Computed values

MgN₂ in I4/mmm, no. 139 | PET-OMAD-S (machine-learned potential) | unit cell volume (Z = 2): 57.70 Å³ | volume per atom: 9.616 Å³
Rh2GaSi2 in C2/m | r2SCAN | unit cell volume: 145.5 Å³ | number of formula units Z: 2
S₇O₆F₃₀ in R3̄, no. 148 | rVV10 | unit cell volume (hexagonal axes, Z = 3): 1502 Å³
Li₄SiO₄ in Cmcm, no. 63 | LDA | unit cell volume: 312.0 Å³ | number of atoms in the cell: 36
Zn₆S₄SeTe in P3m1, no. 156 | PET-OMat-S (machine-learned potential) | unit cell volume (12 atoms): 266.5 Å³
RuNiGaMg in Pmmm, no. 47 | r2SCAN | unit cell volume (4 atoms): 53.30 Å³ | volume per atom: 13.33 Å³
Ti₄Ru₃ in R3̄, no. 148 | r2SCAN | unit cell volume (hexagonal axes): 616.5 Å³ | number of atoms in the cell: 42
SbN₂S₂ in C2/m, no. 12 | r2SCAN+D3(BJ) | unit cell volume (10 atoms): 228.1 Å³ | volume per atom: 22.81 Å³
Ta2Hf5 in I4/mmm | PET-OMAD-S (machine-learned potential) | unit cell volume: 286.7 Å³ | number of formula units Z: 2 | volume per atom: 20.48 Å³
Ca₂CdZnTe₄ in I4̄, no. 82 | PBEsol | unit cell volume: 579.6 Å³ | number of formula units Z: 2
Sr₂YS₃ in P3̄m1, no. 164 | SevenNet-0 (machine-learned potential) | unit cell volume: 151.6 Å³ | number of atoms in the cell: 6
Zn₂Be₈Se₇S₃ in P2, no. 3 | r2SCAN+rVV10 | unit cell volume: 343.0 Å³ | number of formula units Z: 1 | volume per atom: 17.15 Å³